First-principles data

## Cs2PoF6 (P31c)
HSE results
total magnetic moment: 0.00 μB per formula unit

## V₆O₅F₂ (R3̄m, No. 166)
r2SCAN+U+rVV10 results
net moment per formula unit: 0.00 μB

## Y₅Ir₄Ge₁₀ (P4/mbm, No. 127)
r²SCAN results
magnetic moment: 0.00 μB per formula unit

## FeIr₄Ge₃ (P4/mmm, No. 123)
WC results
remark: another spin order may be lower
total spin moment: 3.27 μB/formula unit

## KAgI2 (I4/mcm)
r2SCAN+rVV10 results
total spin moment: 0.00 μB/formula unit

## CsSrTiI6 (P1)
r2SCAN+U+rVV10 results
net moment m per formula unit: 1.00 μB

## Zn4NiO5 (P1)
r2SCAN+U results
remark: the magnetic order is undecided
net moment per formula unit: 2.0 μB

## Co₂TiSnO₆ (R3, No. 146)
r²SCAN results
remark: another spin order may be lower
net moment m per formula unit: 6.0 μB